LaNiRh (P-6m2) by DFT-r2SCAN -> cell volume (3 atoms) 60.72 Å³
IrPd2NiGe2 (P-4m2) by SevenNet-0 (machine-learned potential) -> cell volume (6 atoms) 89.54 Å³, volume per atom 14.92 Å³
Tl4SrCl6 (R-3c) by r2SCAN+rVV10 -> cell volume (hexagonal axes) 2031 Å³, number of formula units Z 6, volume per atom 30.77 Å³
ordered Mg0.375Cd0.25Zn0.375O (P3m1) by MACE-MPA-0 (machine-learned potential) -> cell volume 213.7 Å³, number of atoms in the cell 16
Mg4Pd3In (P4/mmm) by vdW-DF-C09 -> cell volume (8 atoms) 136.6 Å³
KNi4As3 (P4/mmm) by DFT-r2SCAN -> cell volume 139.4 Å³, number of formula units Z 1, volume per atom 17.42 Å³
Pm15LuSe8O48 (P1) by DFT-r2SCAN -> cell volume (72 atoms) 931.0 Å³
Y4AsS3 (I4/mmm) by DFT-r2SCAN -> cell volume 352.5 Å³, number of atoms in the cell 16